r2SCAN meta-GGA gives the Vac_O× defect in monoclinic Y2FeCrO6 [P21/c] (under oxygen-rich conditions) a defect formation enthalpy ΔH_f of 5.06 eV.
r2SCAN meta-GGA gives the Vac_Rb× defect in orthorhombic rubidium tetrafluoroborate (RbBF4) [Pnma] (under rubidium-rich conditions) a defect formation enthalpy ΔH_f of 8.44 eV.
DFT (PBEsol) gives the Ti_V× defect in rhombohedral Ti5VAlC3 [R3m] (40-atom cell, chemical potentials of the pure elements) a defect formation enthalpy ΔH_f of -0.85 eV.
HSE06+D3(BJ) gives the Ti_Te× defect in tetragonal titanium monotelluride (TiTe) [P4/nmm] (Ti-rich case, periodic cell with 32 atoms) (remark: doubtful: it includes the strain energy of another functional's geometry) a defect formation enthalpy ΔH_f of 1.63 eV.
SG4 gives a neutral In-on-Ga antisite (site 1 of 2) in InGa6AlN8 [P-4m2] (32-atom cell, from the pure elements) a defect formation enthalpy ΔH_f of 1.52 eV.
r2SCAN meta-GGA gives the Vac_Fe× defect in orthorhombic U3Fe2Ge7 [Cmmm] (under iron-rich conditions) a defect formation enthalpy ΔH_f of 0.19 eV.
r2SCAN meta-GGA predicts that a neutral Ag vacancy in NiAgIn4 [P4/mmm] (24-atom cell, from the pure elements) has a defect formation enthalpy ΔH_f of 0.54 eV.
DFT (PBEsol) predicts that the Vac_Na× defect (2-fold site) in orthorhombic ordered Rb0.5Na2.5As [Immm] (32-atom cell, chemical potentials of the pure elements) has a defect formation enthalpy ΔH_f of 1.48 eV.